Computed values

According to PET-OMat-S (machine-learned potential), BaMg2S3 (Immm, #71) has an atomic volume of 23.5 A^3/atom.
At the r²SCAN+rVV10 level, TlAlS2 (C2/c, #15) shows an atomic volume of 24.5 A^3/atom.
According to r²SCAN+rVV10, monoclinic Ba2Bi2O5(100) on a trigonal CaZn2As2(10-11) substrate has an ideal work of separation (W_sep) of 0.66 J/m^2, a shortest distance across the interface of 2.20 Å and an interfacial dipole shift of -0.59 eV.
At the r2SCAN level, SrIn2 (P63/mmc) shows a ρλ product along the least favorable axis of 203 ×10⁻¹⁶ Ω m².